Computed values

We ran r2SCAN+U on Cu3Co3Te2O12 (R-3, rhombohedral) and found that its unit cell volume (hexagonal axes) is 1321 Å³ and its number of atoms in the cell is 120. When MnAu5Ag2 (I4/mmm, tetragonal) is calculated with r2SCAN+rVV10, the unit cell volume (16 atoms) is 269.9 Å³. When NaBaCdSb (P4/nmm, tetragonal) is calculated with DFT-PBEsol, the conventional cell volume (8 atoms) is 251.0 Å³ and the volume per atom is 31.38 Å³. We ran DFT-r2SCAN on RbNa2Si17 (Fd-3m, cubic) and found that its volume of the conventional unit cell (Z = 8) is 3206 Å³. We ran DFT-r2SCAN on Ru2TiGe (Fm-3m, cubic) and found that its volume of the unit cell is 220.3 Å³ and its number of formula units Z is 4. When Pb(SCN)Cl (Pnma, orthorhombic) is calculated with r2SCAN+rVV10, the cell volume is 409.0 Å³, the number of atoms in the cell is 20 and the volume per atom is 20.45 Å³. We ran DFT-r2SCAN on TiW (Cmmm, orthorhombic) and found that its unit cell volume (4 atoms) is 64.00 Å³. We ran DFT-r2SCAN on HgZn5Te6 (P3m1, trigonal) and found that its unit cell volume (Z = 1) is 356.1 Å³ and its volume per atom is 29.67 Å³. When cotunnite-type CaH2 is calculated with DFT-r2SCAN, the unit cell volume (12 atoms) is 142.1 Å³. When Li7I6Br (R3) is calculated with DFT-r2SCAN, the unit cell volume (hexagonal axes, Z = 3) is 1332 Å³. We ran MACE-MPA-0 (machine-learned potential) on Ta3AsP2 (Cm, monoclinic) and found that its unit cell volume is 387.4 Å³ and its number of atoms in the cell is 24. When SrSnSO6 (P312, trigonal) is calculated with DFT-r2SCAN, the unit cell volume (Z = 1) is 115.5 Å³. When Ca3Ga2N4 (C2/c, monoclinic) is calculated with DFT-r2SCAN, the volume of the unit cell (Z = 4) is 491.0 Å³ and the volume per atom is 13.64 Å³. When CsSnBr2F (Cmcm) is calculated with DFT-r2SCAN, the conventional cell volume is 698.6 Å³ and the number of formula units Z is 4. We ran DFT-PBEsol on NiCu3 (Pmmm, orthorhombic) and found that its unit cell volume is 44.50 Å³ and its number of formula units Z is 1. We ran r2SCAN+rVV10 on PdPt2S6 (P-3m1, trigonal) and found that its conventional cell volume (9 atoms) is 173.8 Å³.